Simulation summary

formula & symmetry & theory & result & expt. \\
\hline
C14H16N6NiO4S2 & P-1 & r2SCAN+rVV10 & μ0M 0.053 T & - \\
Sc2Co3Ir & R-3m & DFT-r2SCAN & μ0M 0.54 T; spin polarisation P(EF) -61 % & - \\
D019 Sc3In & - & DFT-r2SCAN & μ0M 0.24 T; spin polarisation P(EF) 80 % & saturation moment per atom = 0.05 μB \\
K2UBrCl6 & P1 & r2SCAN+U & μ0M 0.032 T & - \\
Y16Ru5In14 & P2/m & DFT-r2SCAN & μ0M 0.002 T; spin polarisation P(EF) 0.0 % & - \\
NbV3Se2S6 & Pmm2 & r2SCAN+rVV10 & μ0M 0.001 T; spin polarisation P(EF) 64 % & - \\
CuNi2Fe3(PO4)6 & R3 & r2SCAN+U & μ0M 0.42 T; spin polarisation P(EF) 73 % & - \\
NaCa3(CO3)4 & R32 & DFT-r2SCAN & μ0M 0.045 T; spin polarisation P(EF) -100 % & - \\
CrH2Cl6 & C2/c & r2SCAN+U+rVV10 & μ0M 0.12 T & - \\
AuIr5S8 & F-43m & DFT-r2SCAN & μ0M 0.094 T; spin polarisation P(EF) 96 % & - \\
CuMg6MnO8 & P4/mmm & r2SCAN+U & μ0M 0.42 T; spin polarisation P(EF) -43 % & - \\
V3Cr3As2 & R32 & DFT-r2SCAN & μ0M 0.11 T; spin polarisation P(EF) 3 % & - \\
Cr3Sb(PO4)6 & P1 & r2SCAN+U & μ0M 0.14 T & - \\
LiCuCrF6 & C2/c & r2SCAN+U & μ0M 0.25 T & - \\
Ni14IrPt & Amm2 & DFT-r2SCAN & μ0M 0.71 T; spin polarisation P(EF) -66 % & - \\
Tl2Sr2NpO6 & C2/m & DFT-r2SCAN & μ0M 0.054 T & - \\
MnTi3S6 & P-31c & DFT-r2SCAN & μ0M 0.20 T; spin polarisation P(EF) -66 % & - \\
Sc3CuN & Cmcm & DFT-r2SCAN & μ0M 0.19 T; spin polarisation P(EF) 28 % & - \\
CdNp2F11 & Ibam & r2SCAN+U & μ0M 0.25 T; spin polarisation P(EF) 100 % & - \\
Na2NiCoF6 & P21/c & r2SCAN+U & μ0M 0.10 T & - \\
WNi2Ir2 & C2/m & DFT-r2SCAN & μ0M 0.13 T; spin polarisation P(EF) -32 % & - \\
Sc2Mg & I4/mmm & DFT-r2SCAN & μ0M 0.18 T; spin polarisation P(EF) -25 % & - \\
Ce3Sn & Pm-3m & DFT-r2SCAN & μ0M 0.50 T; spin polarisation P(EF) 41 % & - \\
Ba4MnAs4 & P42/nmc & r2SCAN+rVV10 & μ0M 0.12 T; spin polarisation P(EF) 98 % & - \\